Simulation summary

| formula | symmetry | functional | mean linear CTE at 300 K (r2SCAN+U, full QHA) [×10⁻⁶ K⁻¹] | proportion of the positive part of the thermal expansion coefficient α at 300 K cancelled by phonons with Grüneisen parameter γ < 0, from r2SCAN with a Hubbard U correction [%] |
|---|---|---|---|---|
| YMoO3 | Pnma, orthorhombic | r²SCAN+U | 7.2 | 0.00 |